Computed values

Task: estimate the r2SCAN shifted to the HSE06 gap result for Ba₂ZnReO₆ [Fm-3m].
Answer: ideal PCE at 0.5 μm absorber thickness (direct transitions only) 22.2 %